Simulation summary

Compound, Symmetry, System, Theory, Remark, Result
1L-LaOBr/1L-HfSe2, -, -, HSE06 with r2SCAN's spin-orbit shift, -, calculated lower sheet's gap 1.13 eV; calculated upper sheet's gap 5.54 eV
ordered WSe1.25Te0.75, P3m1, +3% [1-100] uniaxial strain, rVV10, without LO-TO splitting, highest zone-center phonon frequency 276 cm⁻¹
Ge1 Na2 O5 Ti1, P4/nmm, -, DFT-r2SCAN, without LO-TO splitting, highest zone-center phonon frequency 868 cm⁻¹
Sr3WO6, R-3, "V on W's site, site 3a at 0 0 0", r2SCAN with HSE06 band edges, further charges may be stable, unpaired electrons (charge +1) 0.00; unpaired electrons (charge -1) 0.00; unpaired electrons (charge -2) 1
Cu1 F12 V2, P-1, -, r2SCAN+rVV10, without LO-TO splitting, highest zone-center phonon frequency 796 cm⁻¹
glassy O0.6Sc0.4, -, Cl interstitial, DFT-HSE06, this method missed its lab check; a learned potential made the glass; only 3 of 6 sites gave a value, standard deviation over sites of the vertical level above valence band (charge +1 to 0) 0.33 eV
Cu1 Mn3 Pd12, P4/mmm, -, DFT-r2SCAN, -, volume 15 Å³ per atom
ordered Cd0.5Zn0.5GeP2, I-4, "Sb on the Ge site, 2d site at (0, 0.5, 0.75)", r2SCAN with HSE06 band edges, -, zero phonon line (hole capture at charge 0) 1.36 eV; relaxation energy (hole capture at charge 0) 0.26 eV; mean phonon energy (hole capture at charge 0) 33 meV; lower bound on the Huang Rhys factor (hole capture at charge 0) 7.9; classical barrier to nonradiative capture (hole capture at charge 0) 1.17 eV; emission peak if radiative (hole capture at charge 0) 1.10 eV